When n-type carriers in Sr6Y2Al4O15 in C2 is calculated with r2SCAN + SOC, the thermopower S with 1e+18 carriers/cm³ at 600 K is -479 μV K⁻¹, the thermopower S with 1e+19 carriers/cm³ at 600 K is -284 μV K⁻¹ and the thermopower S with 1e+20 carriers/cm³ at 600 K is -114 μV K⁻¹.
We ran B3LYP on α-BiB3O6 in C2 (remark: it relaxed far from the starting structure) and found that its formation energy per atom is -2.3 eV atom⁻¹.
We ran DFT-r2SCAN on Sc2Ni6Si in C2/m and found that its Vzz at the Sc nucleus is 0.72 ×10²¹ V/m², its electric field gradient asymmetry η at the scandium nucleus is 0.17, its magnitude of e²qQ/h at the Sc site is 3.85 MHz, its highest NQR transition frequency for Sc is 0.823 MHz, its Vzz at the Si nucleus is -3.50 ×10²¹ V/m² and its electric field gradient asymmetry η at the silicon nucleus is 0.17.
When Nb2O5 in Pmmn is calculated with DFT-r2SCAN, the formation energy per atom is -2.9 eV atom⁻¹. As measured, Nb2O5 (high-temperature form, P2/m) has a formation enthalpy of -454 kcal/mol (298 K).
We ran r2SCAN+rVV10 on Ag3NbSe4 in P-43m and found that its Vzz at the Ag nucleus is -4.22 ×10²¹ V/m², its electric field gradient asymmetry η at the silver nucleus is 0.00, its Vzz at the Nb nucleus is 0.00 ×10²¹ V/m², its Vzz at the Se nucleus is -4.07 ×10²¹ V/m² and its electric field gradient asymmetry η at the selenium nucleus is 0.00.
When the (010) surface of CrB-type VB (top layer V, then B) is calculated with DFT-r2SCAN, the outward relaxation of surface V atoms relative to the slab center is -0.06 Å.
When ordered Mg0.5Zn0.5S in P3m1 (superlattice period 2 + 2) is calculated with DFT-r2SCAN, the B0 is 68 GPa.
When Li2Pd in P6/mmm is calculated with r2SCAN + SOC (remark: The undoped crystal's own electrons and holes change the coefficient by 10 μV/K or more up to 10²¹ per cm³ at 300 K, up to 10²¹ at 600 K and up to 10²¹ at 900 K, and the second set's often at heavier doping and lower temperature too. Those values, of which some even have their sign reversed, hang on the overlap, and on giving electrons and holes the same relaxation time. HSE06 gives these bands no gap), the intrinsic Seebeck coefficient along the a axis at room temperature is -7 μV K⁻¹, the intrinsic Seebeck coefficient along the a axis at 600 K is -15 μV K⁻¹, the intrinsic Seebeck coefficient along the a axis at 900 K is -22 μV K⁻¹, the intrinsic Seebeck coefficient along the c axis at room temperature is -1 μV K⁻¹, the intrinsic Seebeck coefficient along the c axis at 600 K is -2 μV K⁻¹ and the intrinsic Seebeck coefficient along the c axis at 900 K is -3 μV K⁻¹.
When VPt2S6 in P-3m1 is calculated with DFT (LDA), the density of states within about 0.2 eV of the Fermi energy is 0.261 states/eV per atom, the spin polarization P close to the Fermi level is 70.75 % and the largest on-site spin moment is 1.141 μ_B.
We ran DFT-r2SCAN on MnRuGe in P-62m and found that its color coordinate L* is 77, its a* (CIELAB colour) is 0.00, its b* is -4 and its chroma C* is 4.
When PrCo2Ge2 in I4/mmm is calculated with DFT-r2SCAN, the magnitude of e²qQ/h at the Ge site is 45.1 MHz and the highest NQR transition frequency for Ge is 7.51 MHz.
When In3Al2P2N2As in Pm is calculated with DFT-r2SCAN, the volume is 19 Å³ per atom.
When FrNa2AsS4 in I-42m is calculated with r2SCAN + SOC, the valence-band spin-splitting energy is 8 meV, the valence-band spin-splitting strength αv is 0.08 eV Å and the spin splitting of the conduction band is 0.00 meV.
We ran r2SCAN+rVV10 on an iron dopant on a gallium site in chalcopyrite AgGaS2 in I-42d (1 of 8 replaced) and found that its calculated maximum gap around the Fermi energy is 0.797 eV and its calculated E_LUMO − E_HOMO is 0.797 eV. Measurements on undoped AgGaS2 (chalcopyrite, I-42d) find a band gap of 2.55 eV.
When Ge5Si7As2 in P3m1 is calculated with DFT-HSE06, the calculated smallest direct band-gap energy Eg,dir is 1.15 eV.
We ran r2SCAN+rVV10 on a Rh(001)/ZnF2(110) stack (remark: this method failed a lab check: a work of adhesion's change between two substrates) and found that its ideal work of separation is 0.94 J m⁻², its adhesion energy Wad (capped at twice the metal's surface energy) is 0.94 J m⁻² and its contact angle is 134 degrees.
We ran DFT-HSE06 on Ra2CeO4 in Pbam and found that its calculated band-gap energy is 3.9 eV.
When Ag3NpCl7 in Cm is calculated with r2SCAN+rVV10, the electron band mass is 7.10 mₑ.
We ran DFT-r2SCAN on luzonite-type In0.25Ga0.75P in P-43m and found that its per-axis rms displacement of In atoms from equilibrium at 0 K is 0.039 Å, its per-axis rms displacement of Ga atoms from equilibrium at 0 K is 0.042 Å and its per-axis rms displacement of P atoms from equilibrium at 0 K is 0.047 Å.
We ran DFT-r2SCAN on Ca3Nd2UN6 in C2/m and found that its neodymium 5d occupation number per atom is 1.6, its band center ε_5d − E_VBM of occupied Nd states is -1.70 eV, its uranium 6d occupation number per atom is 2.0, its band center ε_6d − E_VBM of occupied U states is -2.24 eV, its uranium 5f occupation number per atom is 2.6 and its band center ε_5f − E_VBM of occupied U states is -0.99 eV.
We ran DFT-PBEsol on a neutral missing germanium atom in ordered Y2Ge0.5Sn0.5Se in I-4m2 (32-atom cell, μi = μi(pure element)) and found that its energy of formation is 2.4 eV.
When Hf5Ni2Ir in I4/mcm is calculated with DFT-r2SCAN, the mean Hf Bader volume is 15.6 Å³, the mean Ni Bader volume is 18.6 Å³ and the mean Ir Bader volume is 29.6 Å³.
We ran DFT-r2SCAN on SrPt2 in Fd-3m and found that its Sr-projected mean phonon frequency is 126 cm-1 and its Pt-projected mean phonon frequency is 104 cm-1.
We ran r2SCAN+rVV10 on NaH2SeI in Pmma and found that its layer exfoliation energy is 18.7 meV Å⁻², its E_exfol/atom is 67 meV per atom and its depth of the monolayer valence band maximum below the vacuum level is 5.55 eV.